Simulation summary

indium(III) selenide (In₂Se₃) [C2/m], temperature: 300
functional: Boltzmann equation in PET-MAD, on a structure that the potential relaxed and DFT didn't
MLIP-BTE ⟨κ_lat⟩ at 300 K: 1.21 W/mK
lattice thermal conductivity (LTC) along the highest-LTC direction, MLFF-based BTE, 300 K: 2.16 W/mK
lowest directional lattice thermal conductivity at 300 K from the Boltzmann transport equation with a machine-learning interatomic potential: 0.54 W/mK
highest-to-lowest directional ratio of lattice thermal conductivity κl at 300 K obtained by solving the BTE with a machine learning potential (MLP): 3.99
Tr(κL)/3 of the isotope-pure crystal at 300 K from the phonon Boltzmann equation with an ML interatomic potential: 1.21 W/mK
average phonon broadening relative to mode frequency at 300 K from the BTE with a machine-learning force field: 4.1 %
lab value: In2Se3 (α1, hexagonal): thermal conductivity 1.05 W/(m K) (300 K, lattice part)

KLaSn [F-43m], temperature: 300, grain: 50
functional: Boltzmann equation in PET-MAD, on a structure that the potential relaxed and DFT didn't
MLIP-BTE ⟨κ_lat⟩ at 300 K: 2.01 W/mK
lattice thermal conductivity (LTC) along the highest-LTC direction, MLFF-based BTE, 300 K: 2.01 W/mK
lowest directional lattice thermal conductivity at 300 K from the Boltzmann transport equation with a machine-learning interatomic potential: 2.01 W/mK
highest-to-lowest directional ratio of lattice thermal conductivity κl at 300 K obtained by solving the BTE with a machine learning potential (MLP): 1.00
Tr(κL)/3 of the isotope-pure crystal at 300 K from the phonon Boltzmann equation with an ML interatomic potential: 2.03 W/mK
average phonon broadening relative to mode frequency at 300 K from the BTE with a machine-learning force field: 2.1 %

AuBiAs₆P₈ [Pnma], temperature: 300
functional: Boltzmann equation in PET-MAD, on a structure that the potential relaxed and DFT didn't
MLIP-BTE ⟨κ_lat⟩ at 300 K: 0.49 W/mK
Tr(κL)/3 of the isotope-pure crystal at 300 K from the phonon Boltzmann equation with an ML interatomic potential: 0.49 W/mK
average phonon broadening relative to mode frequency at 300 K from the BTE with a machine-learning force field: 5.2 %
four-phonon scattering fraction for heat-carrying phonons at 300 K (BTE, MLIP): 10 %
cutoff MFP giving half of the total lattice thermal conductivity at 300 K by the BTE with a machine-learned force field: 3.2 nm

ThNiPb [F-43m], temperature: 300
functional: Boltzmann equation in PET-MAD (on a structure that the potential relaxed and DFT didn't)
MLIP-BTE ⟨κ_lat⟩ at 300 K: 6.60 W/mK
lattice thermal conductivity (LTC) along the highest-LTC direction, MLFF-based BTE, 300 K: 6.60 W/mK
lowest directional lattice thermal conductivity at 300 K from the Boltzmann transport equation with a machine-learning interatomic potential: 6.60 W/mK
highest-to-lowest directional ratio of lattice thermal conductivity κl at 300 K obtained by solving the BTE with a machine learning potential (MLP): 1.00
Tr(κL)/3 of the isotope-pure crystal at 300 K from the phonon Boltzmann equation with an ML interatomic potential: 6.60 W/mK
average phonon broadening relative to mode frequency at 300 K from the BTE with a machine-learning force field: 1.7 %